Calculated properties

| crystal | symmetry | system | theory | least plasma energy over polarisations [eV] | ratio of the second-greatest to the greatest of the three principal plasma energies | reflectance at 633 nm [%] | plasmonic quality −ε1/ε2 at 633 nm | lightness L* | redness a* |
|---|---|---|---|---|---|---|---|---|---|
| SnCdPt | F-43m | wavelength: 633, thickness: 10 | r²SCAN | 7.14 | 1 | 71 | 1.42 | 76 | 17 |